Q: What does r2SCAN+rVV10 give for triclinic C<sub>12</sub>H<sub>7</sub>Cl<sub>4</sub>NO<sub>2</sub>S [P-1]?
A: The volume of the unit cell is 709.6 Å³ and the number of atoms in the cell is 54.

Q: What does r2SCAN give for YFe4Si2 [Pnnm]?
A: The volume of the unit cell is 199.2 Å³ and the number of atoms in the cell is 14.

Task: estimate the HSE06 result for tetragonal Ti<sub>3</sub>Cu<sub>2</sub> [I4/mmm].
Answer: volume of the unit cell 148.9 Å³ and number of formula units Z 2

Q: What does PET-OMAD-S (machine-learned potential) give for tetragonal AgMo [P4/nmm]?
A: The volume of the unit cell is 64.72 Å³ and the number of formula units Z is 2.